DFT results

rutile-type tungsten(IV) oxide by LDA -> cell volume 64.58 Å³, number of atoms in the cell 6
TiCoGe (Cmc21) by r2SCAN -> cell volume 165.9 Å³, number of formula units Z 4
MnNb2Ge (Ama2) by PET-OMat-S (machine-learned potential) -> cell volume (Z = 4) 248.1 Å³
Na2FeH4 (I4/mmm) by optB86b-vdW -> cell volume 132.3 Å³, number of formula units Z 2
HfZr2Ru3Fe3Si3 (Imm2) by TM -> cell volume 328.5 Å³, number of atoms in the cell 24, volume per atom 13.69 Å³
Sc2CuGeN4 (P-6m2) by PBEsol -> cell volume (Z = 1) 96.30 Å³
InGa2Al2Sb5 (R3m) by PBEsol -> cell volume (hexagonal axes, 30 atoms) 899.3 Å³, volume per atom 29.98 Å³
TiMoN (I41md) by PBEsol -> cell volume (12 atoms) 141.9 Å³
In2Bi (P63/mmc) by PW91 -> cell volume 182.7 Å³, number of formula units Z 2, volume per atom 30.45 Å³
ZnAl2GeAs4 (Cmc21) by r2SCAN -> cell volume 727.0 Å³, number of atoms in the cell 32
marcasite-type ruthenium diarsenide (Pnnm) by r2SCAN -> cell volume 101.2 Å³, number of formula units Z 2
Cs2PdS (Cmcm) by r2SCAN -> cell volume 500.8 Å³, number of atoms in the cell 16, volume per atom 31.30 Å³
CoPt2 (Immm) by r2SCAN -> cell volume 84.54 Å³, number of atoms in the cell 6
C13H14N2O3 (P-1) by r²SCAN+rVV10 -> cell volume 574.1 Å³, number of formula units Z 2
BaSrPd4Sn4 (P-1) by PBEsol -> cell volume 238.8 Å³, number of formula units Z 1
MnPdF6 (R-3) by r²SCAN+rVV10 -> cell volume (hexagonal axes) 282.5 Å³, number of atoms in the cell 24
In3GaPAs3 (P3m1) by MS-B86bl -> cell volume 215.0 Å³, number of formula units Z 1, volume per atom 26.88 Å³
Na2CuTaSe4 (P-42m) by HSE06 -> cell volume 295.8 Å³, number of atoms in the cell 8
Cd2SSe (R3m) by PBEsol -> cell volume (hexagonal axes) 316.3 Å³, number of formula units Z 3
WOs2 (Cmcm) by PBE -> cell volume (Z = 4) 178.8 Å³
InGaN2 (P-4m2) by PBE -> cell volume 56.21 Å³, number of formula units Z 1
CaAg2GeS4 (I222) by r²SCAN+D3(BJ) -> cell volume (16 atoms) 340.3 Å³, volume per atom 21.27 Å³
TaO2 (tantalum(IV) oxide) (I41/amd) by LDA -> cell volume 137.2 Å³, number of atoms in the cell 12
Ti4IrAu (P4/mmm) by PET-OMat-S (machine-learned potential) -> cell volume 98.45 Å³, number of formula units Z 1, volume per atom 16.41 Å³